{"formula": "YCI", "sg": "#14", "xc": "rev-vdW-DF2", "density [g/cm³]": 5.07, "energy above competing phases [meV/atom]": 41, "states at Fermi level [per eV per atom]": 0.22}